Q: What does DFT (r2SCAN) give for B$_{2}$Ti$_{2}$V (space group P4/mbm)?
A: The shear modulus μ is 161 GPa, the Young modulus is 378 GPa, the Poisson ratio is 0.18, the mass per unit volume is 4.96 g/cc, the bulk modulus B is 195 GPa and the A$_{U}$ is 0.11.